DFT results

According to r²SCAN+rVV10, C3Cl2O3Os (C2/m, no. 12) has a hole mass (along a) of 2.8 m_e and a hole mass (along b) of 12 m_e. According to r2SCAN, BaSrLa4O8 (Pmc21) has a hole mass (along a) of 3.3 m_e, a hole mass (along c) of 6.9 m_e and a hole mass (along b) of 31 m_e. At the r2SCAN level, HO8Rb3Te2 (C2/m, no. 12) shows a hole mass (along b) of 9.7 m_e, a hole mass (at 13° from c) of 10 m_e and a hole mass (at 13° from the normal to the bc plane) of 30 m_e. At the r²SCAN+rVV10 level, HfRb2S3 (Cmcm, no. 63) shows a hole mass (along c) of 0.33 m_e, a hole mass (along b) of 1.4 m_e and a hole mass (along a) of 25 m_e.